DFT results

Within r²SCAN+U+rVV10, monoclinic CsTl$_2$CrCl$_6$ (space group P2$_1$/c) is found to have an E$_{hull}$ of 49 meV atom⁻¹, a crystallographic density D$_x$ of 4.56 g cm⁻³ and a ΔE$_f$ with SOC of -1.460 eV per atom. Within r²SCAN+U, monoclinic GaCrF$_4$ (space group C2/c) is found to have a magnetization M of 0.00 μB/atom. Within r2SCAN meta-GGA, tetragonal Nb$_2$MoIn (space group P4/nmm) is found to have a magnetization M of 0.00 μB/atom. Within r²SCAN+rVV10, Ni3MnTe8 (space group C2/m) is found to have a theoretical monolayer bandgap E$_g$ of 0.00 eV.